DFT results

Within r²SCAN, In4AlAs5 in Imm2 is found to have a unit cell volume of 544.8 Å³, a number of atoms in the cell of 20 and a volume per atom of 27.24 Å³.
Within r²SCAN, Nb4C3N in Pm-3m is found to have a unit-cell volume (8 atoms) of 88.98 Å³.
sudburyite (PdSb) was studied in MACE-MPA-0 (machine-learned potential), where its conventional cell volume equals 84.59 Å³ and its number of atoms in the cell equals 4.
Within rev-vdW-DF2, HfRe2S3Se2Te in Cm is found to have a cell volume V of 368.1 Å³ and a number of formula units Z of 2.
Within WC, Ni2CoInSb in P3m1 is found to have a cell volume of 76.69 Å³, a number of atoms in the cell of 5 and a volume per atom of 15.34 Å³.
ordered Mg0.5Cd0.5Se in Cm was studied in PET-OMat-S (machine-learned potential), where its cell volume (16 atoms) equals 453.8 Å³.
Within r2SCAN+rVV10, BaAs2P in C2/m is found to have a cell volume V (Z = 4) of 422.1 Å³.
Within r2SCAN+rVV10, TaS3 in P21/m is found to have a unit cell volume (Z = 2) of 159.2 Å³.
Within r²SCAN, FeNi4In5 in P4/mmm is found to have a cell volume of 154.2 Å³ and a number of atoms in the cell of 10.
InGaPAs in R3m was studied in PET-OMat-S (machine-learned potential), where its cell volume V (hexagonal axes) equals 301.5 Å³ and its number of formula units Z equals 3.
LiGaF3 in P-31m was studied in r²SCAN, where its unit cell volume (Z = 2) equals 132.7 Å³ and its volume per atom equals 13.27 Å³.
Within PBE+U, Mn4Sb2Sn2O13 in P1 is found to have a unit cell volume (21 atoms) of 286.0 Å³.
Within SCAN, kalsilite (KAlSiO4) in P63 is found to have a volume of the unit cell (14 atoms) of 200.0 Å³ and a volume per atom of 14.29 Å³.
hexagonal TbMnO3 was studied in r²SCAN, where its volume of the conventional unit cell (Z = 6) equals 374.7 Å³ and its volume per atom equals 12.49 Å³.
Within PET-MAD-S 1.6 (machine-learned potential), HfRuN2 in P-6m2 is found to have a unit-cell volume of 42.73 Å³ and a number of atoms in the cell of 4.
Within SevenNet-0 (machine-learned potential), In2PAs in R3m is found to have a conventional cell volume (hexagonal axes) of 669.6 Å³ and a number of formula units Z of 6.
Within PBE, KCuZrTe3 in Cmcm is found to have a unit cell volume of 728.6 Å³ and a number of atoms in the cell of 24.
body-centered cubic Au was studied in EAM (force field), where its unit cell volume equals 34.51 Å³ and its number of atoms in the cell equals 2.
Within HSE06, LaAuO2 in R-3m is found to have a volume of the unit cell (hexagonal axes) of 232.1 Å³ and a number of formula units Z of 3.
Within HSEsol, TlCuZrTe3 in Cmcm is found to have a volume of the unit cell (24 atoms) of 655.4 Å³.
Within PBEsol, Ge3As4 in P-43m is found to have a unit-cell volume of 158.8 Å³ and a number of atoms in the cell of 7.
Within r²SCAN, Pt3ZnO4 in Pm-3n is found to have a unit cell volume (16 atoms) of 189.1 Å³.
NbSBr in I-4m2 was studied in r²SCAN, where its cell volume V equals 550.8 Å³ and its number of formula units Z equals 8.
ordered In0.75Ga0.25P0.75Sb0.25 in Amm2 was studied in MACE-MPA-0 (machine-learned potential), where its unit cell volume equals 436.0 Å³ and its number of atoms in the cell equals 16.